formula	space group	expt.	theory	result
Bi₂Sb₂Se₃Te₃	R3m	-	r²SCAN+rVV10	linear pressure coefficient of Eg -84.9 meV/GPa; theoretical volumetric deformation potential of the energy gap 2.48 eV; theoretical logarithmic volume derivative of the minimum direct bandgap 2.48 eV; bulk modulus −V(∂P/∂V) 29.2 GPa
CrPSe₃	P2₁/m	-	r²SCAN+rVV10	linear pressure coefficient of Eg 4.1 meV/GPa; theoretical volumetric deformation potential of the energy gap -0.11 eV; theoretical logarithmic volume derivative of the minimum direct bandgap -0.81 eV; volume dependence of the magnetic moment, ∂ln m/∂ln V 0.17; bulk modulus −V(∂P/∂V) 27.6 GPa
GeS₂Sr₂Te₂	P2₁/m	-	r²SCAN+rVV10	linear pressure coefficient of Eg -98.1 meV/GPa; theoretical volumetric deformation potential of the energy gap 3.53 eV; theoretical logarithmic volume derivative of the minimum direct bandgap 2.11 eV; bulk modulus −V(∂P/∂V) 36.0 GPa
BaYCuS3	Cmcm	-	r2SCAN	linear pressure coefficient of Eg -13.7 meV/GPa; theoretical volumetric deformation potential of the energy gap 0.79 eV; theoretical logarithmic volume derivative of the minimum direct bandgap -0.03 eV; bulk modulus −V(∂P/∂V) 58.0 GPa
LiPO3	P21/c	LiPO3 (amorphous): bulk modulus = 35.1 GPa (293 K)	r2SCAN	linear pressure coefficient of Eg 70.2 meV/GPa; theoretical volumetric deformation potential of the energy gap -2.37 eV; theoretical logarithmic volume derivative of the minimum direct bandgap -2.37 eV; bulk modulus −V(∂P/∂V) 33.8 GPa
potassium telluride (K₅Te₃)	I4/m	-	r²SCAN+rVV10	linear pressure coefficient of Eg -78.7 meV/GPa; theoretical volumetric deformation potential of the energy gap 1.42 eV; theoretical logarithmic volume derivative of the minimum direct bandgap 1.01 eV; bulk modulus −V(∂P/∂V) 18.0 GPa